DFT (PBE) gives trigonal ScInN$_{2}$ (space group P3m1) a G$_{H}$ of 48.19 GPa, an aggregate Young's modulus Y (VRH) of 128.7 GPa, an elastic modulus C$_{11}$ of 212.7 GPa, an elastic modulus C$_{12}$ of 110.8 GPa and an elastic modulus C$_{13}$ of 94.42 GPa.